Simulation summary

With PET-OMAD-S (machine-learned potential), we obtain for zinc-blende InP (F-43m) a conventional cell volume of 203.3 Å³, a number of atoms in the cell of 8 and a volume per atom of 25.42 Å³.
With r2SCAN+U, we obtain for BaTi2O4 (Immm) a unit cell volume (14 atoms) of 183.1 Å³.
With DFT-r2SCAN, we obtain for Hf3ScN (Cmcm) a cell volume (20 atoms) of 369.2 Å³ and a volume per atom of 18.46 Å³.
Calculations on ZrSn6 (Fm-3m) with DFT-r2SCAN yield a volume of the conventional unit cell (28 atoms) of 748.6 Å³.